DFT results

compound; space group; theory; result
NiZn13; C2/m; r2SCAN; "unit-cell volume 387.8 Å³; number of formula units Z 2"
MgGeTeO6; P312; PBE; unit-cell volume (Z = 1) 101.7 Å³
InBiSe2; P4/mmm; LDA; "unit-cell volume 103.9 Å³; number of atoms in the cell 4"
Ti3WCu2; P4/mmm; OFR2; "unit-cell volume 88.19 Å³; number of formula units Z 1"
Zr2WSe7; P21/m; r2SCAN+rVV10; "unit-cell volume 886.4 Å³; number of formula units Z 4"
TiZr2Al; I4/mmm; rev-vdW-DF2; "unit-cell volume 155.2 Å³; number of formula units Z 2; volume per atom 19.40 Å³"
wurtzite SiGe; P63mc; LDA; "unit-cell volume 82.27 Å³; number of formula units Z 2"
AlBiO4; Cmmm; LAK; "unit-cell volume 136.5 Å³; number of atoms in the cell 12"